Computed values

According to PET-OMat-S (machine-learned potential), HfCuAg3Zn (space group R3m, No. 160) has a cell volume per atom of 17.4 Å³ per atom.
At the DFT-r2SCAN level, SrRh6GeSb3 (space group P-6m2, No. 187) shows a cell volume per atom of 17.7 Å³ per atom.